DFT results

With r2SCAN+rVV10 shifted to the HSE06 gap, we obtain for C$_{15}$H$_{16}$N$_2$O (space group Cc, #9) a zero-frequency electronic refractive index of 1.79, a high-frequency relative permittivity of 3.19, an optical constant n at 589 nm of 1.84, a Δn(λ → ∞) of 0.337, an optical birefringence at 589 nm of 0.395 and an Abbe no. of 21. Calculations on C8H7NO2 (space group P21) with r2SCAN+rVV10 shifted to the HSE06 gap yield a zero-frequency electronic refractive index of 1.89, a high-frequency relative permittivity of 3.56, an optical constant n at 589 nm of 1.99, a Δn(λ → ∞) of 0.503, an optical birefringence at 589 nm of 0.612 and an Abbe no. of 9.9. With r2SCAN shifted to the HSE06 gap + SOC, we obtain for Pb$_4$Te$_3$I$_2$ (space group C2/m, #12) a zero-frequency electronic refractive index of 4.03, a high-frequency relative permittivity of 16.3, an optical constant n at 589 nm of 4.15, a Δn(λ → ∞) of 0.728, an optical birefringence at 589 nm of 0.547 and an absorption threshold for vertical transitions at α = 1 μm⁻¹ of 0.84 eV. Calculations on LuPS4 (space group P21/c) with r2SCAN+rVV10 shifted to the HSE06 gap yield a zero-frequency electronic refractive index of 2.31, a high-frequency relative permittivity of 5.35, an optical constant n at 589 nm of 2.41, a Δn(λ → ∞) of 0.147, an optical birefringence at 589 nm of 0.173 and an Abbe no. of 19.